Computed values

## Ga3 Zn1 Zr3 in C2/m, No. 12
r²SCAN results
mean ε2 over 800–2500 nm (interband only, no Drude term): 31